DFT results

LaCo2Sn2 in P4/nmm / r2SCAN / total magnetic moment per atom: 0.00 Bohr magnetons per atom
Cu<sub>2</sub>Pd<sub>6</sub>Zn in Fmmm / r2SCAN / N(E<sub>F</sub>): 0.58 per eV per atom